{"compound": "Ti2CoPt9", "space_group": "P4/mmm", "method": "DFT (r2SCAN)", "absolute local spin moment on Co including SOC [μ_B]": 2.39}
{"compound": "Cm5Nb2O12", "space_group": "C2/m", "method": "DFT (r2SCAN)", "size of the spin moment μS per curium atom with spin-orbit interaction included [μ_B]": 6.22, "absolute local spin moment on Nb including SOC [μ_B]": 0.19}
{"compound": "MnSbO4", "space_group": "Cmmm", "method": "r2SCAN+U+rVV10", "absolute local spin moment on Mn including SOC [μ_B]": 3.36}
{"compound": "Ni2Pt", "space_group": "C2/m", "method": "DFT (r2SCAN)", "absolute local spin moment on Ni including SOC [μ_B]": 0.89, "absolute local spin moment on Pt including SOC [μ_B]": 0.31, "total spin magnetization with SOC [μB per formula unit]": 1.94}
{"compound": "FePaOsO6", "space_group": "C2/c", "method": "r2SCAN+U", "absolute local spin moment on Fe including SOC [μ_B]": 3.41, "absolute local spin moment on Os including SOC [μ_B]": 1.19, "total spin magnetization with SOC [μB per formula unit]": 1.10}
{"compound": "Cs3Y2PaS6", "space_group": "C2/m", "method": "r2SCAN+rVV10", "absolute local spin moment on Pa including SOC [μ_B]": 0.89}
{"compound": "Rb4CuHg3F12", "space_group": "I4/mmm", "method": "DFT (r2SCAN)", "absolute local spin moment on Cu including SOC [μ_B]": 0.76}
{"compound": "NaTl2MoF6", "space_group": "Fm-3m", "method": "r2SCAN+U", "absolute local spin moment on Mo including SOC [μ_B]": 1.74, "total spin magnetization with SOC [μB per formula unit]": 3.00}
{"compound": "Tl2ScPaTe4", "space_group": "P2/m", "method": "r2SCAN+rVV10", "absolute local spin moment on Sc including SOC [μ_B]": 0.21, "absolute local spin moment on Pa including SOC [μ_B]": 1.20, "total spin magnetization with SOC [μB per formula unit]": 1.90}
{"compound": "Sr4TaVO8", "space_group": "Cmmm", "method": "r2SCAN+U", "absolute local spin moment on V including SOC [μ_B]": 1.47}
{"compound": "Rb3ScNp2O9", "space_group": "P-3m1", "method": "DFT (r2SCAN)", "absolute local spin moment on Np including SOC [μ_B]": 0.96}
{"compound": "ThAl", "space_group": "Cmcm", "method": "DFT (r2SCAN)", "absolute local spin moment on Th including SOC [μ_B]": 0.14}